compound & space group & theory & result \\
\hline
Mg2NiIn2 & Ibam & r2SCAN & ħω_p 5.62 eV; vF,rms 7.31 ×10⁵ m/s; ρ·λ 12.2 ×10⁻¹⁶ Ω m²; minimum plasma energy ħω_p 4.77 eV; maximum Drude plasma frequency 6.46 eV; product of resistivity and electron mean free path along the most favourable axis 9.70 ×10⁻¹⁶ Ω m² \\
RhAuBi6 & C2/m & r2SCAN+rVV10 & ħω_p 3.15 eV; vF,rms 4.62 ×10⁵ m/s; ρ·λ 25.5 ×10⁻¹⁶ Ω m²; minimum plasma energy ħω_p 3.06 eV; maximum Drude plasma frequency 3.30 eV; product of resistivity and electron mean free path along the most favourable axis 23.1 ×10⁻¹⁶ Ω m² \\
orthorhombic CoNi₂Zn & Pmmm & r2SCAN & ħω_p 6.03 eV; vF,rms 4.57 ×10⁵ m/s; ρ·λ 8.32 ×10⁻¹⁶ Ω m²; minimum plasma energy ħω_p 5.41 eV; maximum Drude plasma frequency 6.56 eV; product of resistivity and electron mean free path along the most favourable axis 7.45 ×10⁻¹⁶ Ω m² \\
orthorhombic Al₉Pd₄Sc₁₁ & Cmmm & r2SCAN & ħω_p 2.67 eV; vF,rms 3.25 ×10⁵ m/s; ρ·λ 25.8 ×10⁻¹⁶ Ω m²; minimum plasma energy ħω_p 1.50 eV; maximum Drude plasma frequency 3.89 eV; product of resistivity and electron mean free path along the most favourable axis 14.3 ×10⁻¹⁶ Ω m² \\
tetragonal Hf₃MnRh₂ & P4/mmm & r2SCAN & ħω_p 4.58 eV; vF,rms 5.29 ×10⁵ m/s; ρ·λ 12.9 ×10⁻¹⁶ Ω m²; minimum plasma energy ħω_p 3.15 eV; maximum Drude plasma frequency 5.14 eV; product of resistivity and electron mean free path along the most favourable axis 10.5 ×10⁻¹⁶ Ω m² \\
NbNi4Al3 & R-3m & r2SCAN & ħω_p 3.41 eV; vF,rms 3.05 ×10⁵ m/s; ρ·λ 14.0 ×10⁻¹⁶ Ω m²; minimum plasma energy ħω_p 3.26 eV; maximum Drude plasma frequency 3.69 eV; product of resistivity and electron mean free path along the most favourable axis 11.9 ×10⁻¹⁶ Ω m² \\
rhombohedral O₁₂PaRb₂Te₃ & R3̄m & r2SCAN & ħω_p 2.01 eV; vF,rms 5.52 ×10⁵ m/s; ρ·λ 66.9 ×10⁻¹⁶ Ω m²; minimum plasma energy ħω_p 0.33 eV; maximum Drude plasma frequency 2.45 eV; product of resistivity and electron mean free path along the most favourable axis 45.0 ×10⁻¹⁶ Ω m² \\
tetragonal LaNiPRhSn & P4/nmm & r2SCAN & ħω_p 4.31 eV; vF,rms 4.64 ×10⁵ m/s; ρ·λ 13.6 ×10⁻¹⁶ Ω m²; minimum plasma energy ħω_p 3.59 eV; maximum Drude plasma frequency 4.63 eV; product of resistivity and electron mean free path along the most favourable axis 12.2 ×10⁻¹⁶ Ω m² \\
La2NiGeN & P21/m & r2SCAN & ħω_p 2.24 eV; vF,rms 3.01 ×10⁵ m/s; ρ·λ 32.0 ×10⁻¹⁶ Ω m²; minimum plasma energy ħω_p 1.11 eV; maximum Drude plasma frequency 3.46 eV; product of resistivity and electron mean free path along the most favourable axis 14.2 ×10⁻¹⁶ Ω m² \\
PdPtCuGe & F-43m & r2SCAN & ħω_p 7.12 eV; vF,rms 7.83 ×10⁵ m/s; ρ·λ 7.71 ×10⁻¹⁶ Ω m² \\
orthorhombic Ca₈Cu₃In₄N₅ & Immm & r2SCAN & ħω_p 2.66 eV; vF,rms 6.70 ×10⁵ m/s; ρ·λ 57.0 ×10⁻¹⁶ Ω m²; minimum plasma energy ħω_p 0.77 eV; maximum Drude plasma frequency 4.46 eV; product of resistivity and electron mean free path along the most favourable axis 23.4 ×10⁻¹⁶ Ω m² \\
tetragonal MoVW₆ & P4/mmm & r2SCAN & ħω_p 6.37 eV; vF,rms 7.96 ×10⁵ m/s; ρ·λ 10.8 ×10⁻¹⁶ Ω m²; minimum plasma energy ħω_p 6.36 eV; maximum Drude plasma frequency 6.38 eV; product of resistivity and electron mean free path along the most favourable axis 10.6 ×10⁻¹⁶ Ω m² \\